{"compound": "Cd5HgSe2Te4", "space_group": "C2, no. 5", "method": "PET-MAD-S 1.6+D3(BJ) (machine-learned potential)", "energy of formation [eV per atom]": -0.53}
{"compound": "Sc4Ir5Zn", "space_group": "P4/mmm, no. 123", "method": "r2SCAN", "energy of formation [eV per atom]": -0.96}